Simulation summary

Within DFT (PBE), K2MoCl6 (space group Fm-3m) is found to have a magnetic moment of 2.00 μB/formula unit.
Nb2MoO6(SO4)2 (space group P-1) was studied in r2SCAN+rVV10, where its net moment equals 0.00 μB/formula unit.
Cd₄Te₃Se (space group Pmm2, orthorhombic) was studied in r2SCAN+rVV10, where its magnetic moment equals 0.00 μB/formula unit.
Within DFT (r2SCAN), CoPd2Zn3 (space group P4/mmm) is found to have a total spin moment of 0.00 μB/formula unit.
Within DFT (r2SCAN), Mn₃Co₄Ge (space group P4/mmm, tetragonal) is found to have a net moment of 13.43 μB/formula unit.
Within DFT (r2SCAN), BaCu₂(PO₄)₂·H₂O (space group P2₁2₁2₁, orthorhombic) is found to have a magnetic moment of 0.00 μB/formula unit.
Within HSEsol, Mg₇Cd₈SnSi₁₆P₃₂ (space group P2, monoclinic) is found to have a net moment per formula unit of 0.00 μB.
Within hybrid DFT (HSE06), rock-salt BaS (space group Fm-3m) is found to have a total magnetic moment of 0.00 μB/formula unit.
Within DFT (r2SCAN), Mg2CdZnS4 (space group I-42m) is found to have a magnetic moment per formula unit of 0.00 μB.
Fe3CoAs (space group R3m) was studied in DFT (r2SCAN), where its total magnetic moment equals 9.53 μB/formula unit.
Within DFT (r2SCAN), tetragonal SrTiO3 (space group I4/mcm) is found to have a magnetic moment per formula unit of 0.00 μB.
MnFePd₃Ni₃ (space group C2/m, monoclinic) was studied in hybrid DFT (HSE06) (remark: doubtful: the cell isn't fully relaxed; another spin order may be lower), where its M_tot equals 11.04 μB per formula unit.